- Sr2InNpO6 (P21/c): r²SCAN+U magnetic moment 0.00 Bohr magnetons per atom
- GaLiSiSe4 (No. 23): HSEsol magnetic moment 0.00 Bohr magnetons per atom
- NbAlO4 (No. 8): r2SCAN meta-GGA magnetic moment 0.00 Bohr magnetons per atom
- FeRuBa2O6 (No. 123), ordered, space group P4/mmm, 67% unlike pairs: DFT (PBEsol) magnetic moment 0.44 Bohr magnetons per atom